| Crystal | Space group | Functional | Electron effective mass m_n* (density of states) [m_0] | Effective density of states in the conduction band at room temperature [per cm³] | Energy separation between the two lowest conduction bands [eV] | Hole mass [m_0] | Hole DOS effective mass [m_0] | N_V (300 K) [per cm³] |
|---|---|---|---|---|---|---|---|---|
| SrIn2TiF8 | #10 | r2SCAN+U+rVV10 | 2.8 | 1.1e+20 | 0.00 | 1.1 | 1.4 | 4.2e+19 |